Calculated properties

At the HSE06 with spin-orbit coupling level, I<sub>9</sub>In<sub>4</sub>K<sub>3</sub>Na<sub>2</sub> in Immm, #71 shows a minimum direct gap minus fundamental gap from HSE06 with spin-orbit coupling of 0.00 eV and a HSE06 energy gap without minus with spin-orbit interaction of 0.06 eV.